Task: estimate the r2SCAN result for Cu3 Se4 (space group C2/m).
Answer: elastic stiffness constant C11 114 GPa, elastic stiffness constant C12 70.8 GPa, elastic stiffness constant C13 59.5 GPa, elastic stiffness constant C22 136 GPa, elastic stiffness constant C23 47.9 GPa and elastic stiffness constant C33 103 GPa

Task: estimate the r²SCAN+rVV10 result for aluminum thiophosphate (space group P222).
Answer: elastic stiffness constant C44 6.5 GPa, elastic stiffness constant C55 5.5 GPa and elastic stiffness constant C66 0.2 GPa

Q: What does r2SCAN give for Zr2ZnSb3 (space group P-4m2)?
A: The elastic stiffness constant C11 is 162 GPa, the elastic stiffness constant C12 is 61.2 GPa, the elastic stiffness constant C13 is 58.1 GPa, the elastic stiffness constant C33 is 166 GPa, the elastic stiffness constant C44 is 41.9 GPa and the elastic stiffness constant C66 is 90.5 GPa.

Q: What does r²SCAN+U give for Cr1 O5 Y2 (space group Pnma)?
A: The elastic stiffness constant C11 is 197 GPa, the elastic stiffness constant C12 is 87.4 GPa, the elastic stiffness constant C13 is 105 GPa, the elastic stiffness constant C22 is 290 GPa, the elastic stiffness constant C23 is 109 GPa and the elastic stiffness constant C33 is 223 GPa.

Task: estimate the r2SCAN result for In2 Mg1 Rh3 (space group P-3m1).
Answer: elastic stiffness constant C11 274 GPa, elastic stiffness constant C12 108 GPa, elastic stiffness constant C13 96.9 GPa, elastic stiffness constant C33 292 GPa, elastic stiffness constant C44 70.5 GPa and elastic stiffness constant C14 -14.7 GPa

Q: What does r2SCAN give for Ge2 Ni3 (space group Cmcm)?
A: The elastic stiffness constant C11 is 175 GPa, the elastic stiffness constant C12 is 139 GPa, the elastic stiffness constant C13 is 156 GPa, the elastic stiffness constant C22 is 229 GPa, the elastic stiffness constant C23 is 123 GPa and the elastic stiffness constant C33 is 293 GPa.

Task: estimate the r2SCAN result for CuCo4InSe8 (space group F-43m).
Answer: elastic stiffness constant C11 138 GPa, elastic stiffness constant C12 70.9 GPa and elastic stiffness constant C44 52.4 GPa

Task: estimate the r2SCAN result for Sr2DyCu2GaO7 (space group Ima2).
Answer: elastic stiffness constant C11 185 GPa, elastic stiffness constant C12 74.5 GPa, elastic stiffness constant C13 68.9 GPa, elastic stiffness constant C22 240 GPa, elastic stiffness constant C23 88.5 GPa and elastic stiffness constant C33 267 GPa

Q: What does r2SCAN give for Cs3 H5 Mg1 (space group I4/mcm)?
A: The elastic stiffness constant C11 is 20.6 GPa, the elastic stiffness constant C12 is 6.5 GPa, the elastic stiffness constant C13 is 8.2 GPa, the elastic stiffness constant C33 is 24.1 GPa, the elastic stiffness constant C44 is 10.0 GPa and the elastic stiffness constant C66 is 9.1 GPa.

Q: What does r2SCAN give for V2Ga3Al4 (space group C2/m)?
A: The elastic stiffness constant C11 is 220 GPa, the elastic stiffness constant C12 is 68.2 GPa, the elastic stiffness constant C13 is 65.5 GPa, the elastic stiffness constant C22 is 213 GPa, the elastic stiffness constant C23 is 88.7 GPa and the elastic stiffness constant C33 is 220 GPa.

Q: What does r2SCAN give for Al5 Ba2 Ca3 In1 (space group P-6m2)?
A: The elastic stiffness constant C11 is 74.5 GPa, the elastic stiffness constant C12 is 23.3 GPa, the elastic stiffness constant C13 is 19.3 GPa, the elastic stiffness constant C33 is 60.2 GPa and the elastic stiffness constant C44 is 20.7 GPa.

Task: estimate the r2SCAN result for Mg2 N8 Si5 (space group Cc).
Answer: elastic stiffness constant C44 120 GPa, elastic stiffness constant C55 111 GPa, elastic stiffness constant C66 106 GPa, elastic stiffness constant C15 -11.2 GPa, elastic stiffness constant C25 5.6 GPa and elastic stiffness constant C35 -17.7 GPa

Task: estimate the r2SCAN result for langasite (space group P3).
Answer: elastic stiffness constant C11 140 GPa, elastic stiffness constant C12 65.8 GPa, elastic stiffness constant C13 60.1 GPa, elastic stiffness constant C33 224 GPa, elastic stiffness constant C44 50.2 GPa and elastic stiffness constant C14 10.8 GPa

Q: What does r2SCAN give for Ca4 N8 Ta3 Ti1 (space group R-3m)?
A: The elastic stiffness constant C11 is 423 GPa, the elastic stiffness constant C12 is 98.9 GPa, the elastic stiffness constant C13 is 102 GPa, the elastic stiffness constant C33 is 413 GPa, the elastic stiffness constant C44 is 150 GPa and the elastic stiffness constant C14 is -16.4 GPa.

Q: What does r²SCAN+rVV10 give for copper(I) bromide-IV?
A: The elastic stiffness constant C11 is 57.5 GPa, the elastic stiffness constant C12 is 14.8 GPa, the elastic stiffness constant C13 is 17.5 GPa, the elastic stiffness constant C33 is 25.0 GPa, the elastic stiffness constant C44 is 12.5 GPa and the elastic stiffness constant C66 is 5.6 GPa.

Task: estimate the r2SCAN result for Fe1 Nb1 P2 (space group Pnma).
Answer: elastic stiffness constant C11 248 GPa, elastic stiffness constant C12 90.5 GPa, elastic stiffness constant C13 93.2 GPa, elastic stiffness constant C22 335 GPa, elastic stiffness constant C23 120 GPa and elastic stiffness constant C33 271 GPa

Task: estimate the r2SCAN result for 4H hexagonal perovskite barium rhodate.
Answer: elastic stiffness constant C11 195 GPa, elastic stiffness constant C12 85.5 GPa, elastic stiffness constant C13 76.4 GPa, elastic stiffness constant C33 239 GPa and elastic stiffness constant C44 43.6 GPa

Task: estimate the r2SCAN result for Hf4 N3 Si1 (space group P6_3/mmc).
Answer: elastic stiffness constant C11 348 GPa, elastic stiffness constant C12 149 GPa, elastic stiffness constant C13 164 GPa, elastic stiffness constant C33 368 GPa and elastic stiffness constant C44 165 GPa

Q: What does r2SCAN give for GeSi15 (space group P-1)?
A: The elastic stiffness constant C44 is 56.4 GPa, the elastic stiffness constant C55 is 76.8 GPa, the elastic stiffness constant C66 is 74.5 GPa, the elastic stiffness constant C14 is -4.9 GPa, the elastic stiffness constant C15 is -8.4 GPa and the elastic stiffness constant C16 is -10.6 GPa.

Q: What does r2SCAN give for Ge4 In1 Ni2 Y4 (space group C2/m)?
A: The elastic stiffness constant C11 is 173 GPa, the elastic stiffness constant C12 is 68.8 GPa, the elastic stiffness constant C13 is 37.2 GPa, the elastic stiffness constant C22 is 175 GPa, the elastic stiffness constant C23 is 58.6 GPa and the elastic stiffness constant C33 is 178 GPa.

Q: What does r²SCAN+U give for olivine lithium cobalt arsenate?
A: The elastic stiffness constant C44 is 35.9 GPa, the elastic stiffness constant C55 is 49.0 GPa and the elastic stiffness constant C66 is 44.8 GPa.

Q: What does r2SCAN give for Ag1 Al1 O6 Si2 (space group C2/c)?
A: The elastic stiffness constant C44 is 10.4 GPa, the elastic stiffness constant C55 is 32.3 GPa, the elastic stiffness constant C66 is 37.6 GPa, the elastic stiffness constant C15 is 20.9 GPa, the elastic stiffness constant C25 is 17.2 GPa and the elastic stiffness constant C35 is 34.4 GPa.

Task: estimate the r2SCAN result for PbU2S5 (space group P21/c).
Answer: elastic stiffness constant C11 84.5 GPa, elastic stiffness constant C12 25.1 GPa, elastic stiffness constant C13 42.6 GPa, elastic stiffness constant C22 87.9 GPa, elastic stiffness constant C23 34.8 GPa and elastic stiffness constant C33 98.7 GPa

Q: What does r2SCAN give for Ag1 Sc1 Se3 Sn1 (space group Cmcm)?
A: The elastic stiffness constant C44 is 12.6 GPa, the elastic stiffness constant C55 is 21.0 GPa and the elastic stiffness constant C66 is 21.0 GPa.

Task: estimate the r²SCAN+U result for Mg1 Mn1 O7 P2 (space group P-1).
Answer: elastic stiffness constant C11 212 GPa, elastic stiffness constant C12 64.1 GPa, elastic stiffness constant C13 41.1 GPa, elastic stiffness constant C22 131 GPa, elastic stiffness constant C23 12.4 GPa and elastic stiffness constant C33 104 GPa

Task: estimate the r2SCAN result for Mg2MnPt9 (space group P4/mmm).
Answer: elastic stiffness constant C11 295 GPa, elastic stiffness constant C12 171 GPa, elastic stiffness constant C13 171 GPa, elastic stiffness constant C33 293 GPa, elastic stiffness constant C44 110 GPa and elastic stiffness constant C66 111 GPa

Task: estimate the r²SCAN+rVV10 result for Ce2 Rb3 S6 Sn1 (space group C2/m).
Answer: elastic stiffness constant C44 25.0 GPa, elastic stiffness constant C55 25.0 GPa, elastic stiffness constant C66 26.5 GPa, elastic stiffness constant C15 -10.4 GPa, elastic stiffness constant C25 10.8 GPa and elastic stiffness constant C35 0.6 GPa

Q: What does r2SCAN give for W2AlB2 (space group P4/mbm)?
A: The elastic stiffness constant C11 is 505 GPa, the elastic stiffness constant C12 is 204 GPa, the elastic stiffness constant C13 is 196 GPa, the elastic stiffness constant C33 is 535 GPa, the elastic stiffness constant C44 is 223 GPa and the elastic stiffness constant C66 is 130 GPa.

Q: What does r2SCAN give for As1 P1 Si1 Zn1 (space group I2_12_12_1)?
A: The elastic stiffness constant C44 is 70.5 GPa, the elastic stiffness constant C55 is 69.3 GPa and the elastic stiffness constant C66 is 67.7 GPa.